Computed values

crystal & symmetry & functional & result \\
\hline
Rb2PbZrSe4 & P2/m & r2SCAN+rVV10 & principal EFG component V$_{zz}$ at the Pb site 6.14 ×10²¹ V/m²; lead electric field gradient (EFG) asymmetry parameter 0.34; principal EFG component V$_{zz}$ at the Zr site -7.16 ×10²¹ V/m²; zirconium electric field gradient (EFG) asymmetry parameter 0.29; Zr NQCC (absolute value) 30.5 MHz; highest pure quadrupole resonance frequency of zirconium 8.99 MHz \\
HfTeSe & C2/m & r2SCAN+rVV10 & principal EFG component V$_{zz}$ at the Hf site -6.75 ×10²¹ V/m²; hafnium electric field gradient (EFG) asymmetry parameter 0.17; Hf NQCC (absolute value) 550 MHz; highest pure quadrupole resonance frequency of hafnium 118 MHz; principal EFG component V$_{zz}$ at the Te site -3.92 ×10²¹ V/m²; tellurium electric field gradient (EFG) asymmetry parameter 0.57 \\
RbKCdBr$_{4}$ & P2$_{1}$/m, monoclinic & r2SCAN+rVV10 & principal EFG component V$_{zz}$ at the Rb site -1.60 ×10²¹ V/m²; rubidium electric field gradient (EFG) asymmetry parameter 0.26; Rb NQCC (absolute value) 5.17 MHz; highest pure quadrupole resonance frequency of rubidium 2.61 MHz; principal EFG component V$_{zz}$ at the K site -0.85 ×10²¹ V/m²; potassium electric field gradient (EFG) asymmetry parameter 0.87 \\
Sc$_{4}$CuZn$_{2}$Ga & R$\bar{3}$m, rhombohedral & r²SCAN & principal EFG component V$_{zz}$ at the Cu site 0.62 ×10²¹ V/m²; copper electric field gradient (EFG) asymmetry parameter 0.00; Cu NQCC (absolute value) 3.30 MHz; highest pure quadrupole resonance frequency of copper 1.65 MHz; principal EFG component V$_{zz}$ at the Zn site 0.35 ×10²¹ V/m²; zinc electric field gradient (EFG) asymmetry parameter 0.00 \\